## Cs2Y2US6 (space group C2/m)
r2SCAN+rVV10 results
S 3p electron count per atom (filled states): 4.8
mean energy of the filled sulfur 3p states measured from the valence band edge: -2.65 eV

## Sc5Ag3 (space group P63/mcm, no. 193)
DFT-r2SCAN results
Sc 3d electron count per atom (filled states): 1.8
centroid of the occupied Sc 3d PDOS (EF = 0): -1.26 eV
Ag 4d electron count per atom (filled states): 9.7
centroid of the occupied Ag 4d PDOS (EF = 0): -5.46 eV

## La2Ir4SnSb3 (space group P-4m2, no. 115)
DFT-r2SCAN results
La 5d electron count per atom (filled states): 2.2
centroid of the occupied La 5d PDOS (EF = 0): -2.65 eV
La 4f electron count per atom (filled states): 0.2
centroid of the occupied La 4f PDOS (EF = 0): -1.91 eV
Ir 5d electron count per atom (filled states): 8.2
centroid of the occupied Ir 5d PDOS (EF = 0): -2.97 eV

## BaSn2F6 (space group C2/c, no. 15)
DFT-r2SCAN results
F 2p electron count per atom (filled states): 5.7
mean energy of the filled fluorine 2p states measured from the valence band edge: -4.13 eV

## NbV3(PO4)6 (space group P1, no. 1)
r2SCAN+U results
O 2p electron count per atom (filled states): 5.0
mean energy of the filled oxygen 2p states measured from the valence band edge: -4.05 eV

## C10H18N2O6 (space group P21, no. 4)
r2SCAN+rVV10 results
N 2p electron count per atom (filled states): 4.0
mean energy of the filled nitrogen 2p states measured from the valence band edge: -6.74 eV

## NaUZrSe4 (space group Imma, no. 74)
r2SCAN+rVV10 results
U 6d electron count per atom (filled states): 2.1
U 5f electron count per atom (filled states): 3.1
centroid of the occupied U 5f PDOS (EF = 0): -0.73 eV
Zr 4d electron count per atom (filled states): 2.6
Se 4p electron count per atom (filled states): 4.6
centroid of the occupied Se 4p PDOS (EF = 0): -3.52 eV

## C12H44N4O16P4 (space group P-1, no. 2)
r2SCAN+rVV10 results
O 2p electron count per atom (filled states): 5.0
mean energy of the filled oxygen 2p states measured from the valence band edge: -2.37 eV
N 2p electron count per atom (filled states): 3.2
mean energy of the filled nitrogen 2p states measured from the valence band edge: -6.09 eV

## Rb3Ac2PaTe6 (space group C2/m, no. 12)
r2SCAN+rVV10 results
Pa 5f electron count per atom (filled states): 2.1
centroid of the occupied Pa 5f PDOS (EF = 0): -0.57 eV
Te 5s electron count per atom (filled states): 1.7
centroid of the occupied Te 5s PDOS (EF = 0): -11.62 eV
Te 5p electron count per atom (filled states): 4.7
centroid of the occupied Te 5p PDOS (EF = 0): -3.29 eV

## ThNCl (space group P4/nmm, no. 129)
DFT-r2SCAN results
Cl 3p electron count per atom (filled states): 5.4
mean energy of the filled chlorine 3p states measured from the valence band edge: -3.53 eV

## WPt2 (space group Cmcm, no. 63)
DFT-r2SCAN results
W 5d electron count per atom (filled states): 4.9
centroid of the occupied W 5d PDOS (EF = 0): -3.38 eV
Pt 5d electron count per atom (filled states): 8.8
centroid of the occupied Pt 5d PDOS (EF = 0): -4.26 eV

## YGaTeO6 (space group P-31c)
DFT-r2SCAN results
Te 5s electron count per atom (filled states): 0.7
mean energy of the filled tellurium 5s states measured from the valence band edge: -8.82 eV
Te 5p electron count per atom (filled states): 1.2
mean energy of the filled tellurium 5p states measured from the valence band edge: -4.87 eV
O 2p electron count per atom (filled states): 5.0
mean energy of the filled oxygen 2p states measured from the valence band edge: -2.02 eV

## AcNiZn2 (space group Cmcm, no. 63)
DFT-r2SCAN results
Ac 6d electron count per atom (filled states): 2.9
centroid of the occupied Ac 6d PDOS (EF = 0): -2.54 eV
Ac 5f electron count per atom (filled states): 0.6
centroid of the occupied Ac 5f PDOS (EF = 0): -2.15 eV
Ni 3d electron count per atom (filled states): 9.0
centroid of the occupied Ni 3d PDOS (EF = 0): -1.77 eV

## Hf4Rh7Sn6 (space group Im-3m)
DFT-r2SCAN results
Hf 5d electron count per atom (filled states): 2.9
centroid of the occupied Hf 5d PDOS (EF = 0): -2.97 eV
Rh 4d electron count per atom (filled states): 8.4
centroid of the occupied Rh 4d PDOS (EF = 0): -3.04 eV
Sn 5s electron count per atom (filled states): 1.3
centroid of the occupied Sn 5s PDOS (EF = 0): -8.67 eV

## MgInGa2 (space group Cmcm, no. 63)
DFT-r2SCAN results
In 5s electron count per atom (filled states): 1.2
centroid of the occupied In 5s PDOS (EF = 0): -4.75 eV
In 5p electron count per atom (filled states): 1.8
centroid of the occupied In 5p PDOS (EF = 0): -4.08 eV
Ga 4s electron count per atom (filled states): 1.3
centroid of the occupied Ga 4s PDOS (EF = 0): -5.93 eV

## La4IrPtI2 (space group P2/m)
r2SCAN+rVV10 results
Pt 5d electron count per atom (filled states): 8.8
centroid of the occupied Pt 5d PDOS (EF = 0): -4.00 eV
I 5p electron count per atom (filled states): 5.3
centroid of the occupied I 5p PDOS (EF = 0): -5.05 eV